cesium tetrafluoroarsenate(III) in #4 by r2SCAN -> elastic constant (C44) 2.7 GPa, elastic constant (C55) 5.9 GPa, elastic constant (C66) 9.4 GPa, elastic constant (C15) 2.4 GPa, elastic constant (C25) -0.1 GPa, elastic constant (C35) 5.4 GPa
Al3Cu2NiZr2Hf in #38 by r2SCAN -> elastic constant (C44) 73.7 GPa, elastic constant (C55) 115 GPa, elastic constant (C66) 117 GPa
CoMnB in #62 by r2SCAN -> elastic constant (C11) 333 GPa, elastic constant (C12) 163 GPa, elastic constant (C13) 97.0 GPa, elastic constant (C22) 281 GPa, elastic constant (C23) 146 GPa, elastic constant (C33) 390 GPa
AgNb2Te4 in Pm by r²SCAN+rVV10 -> elastic constant (C46) -0.4 GPa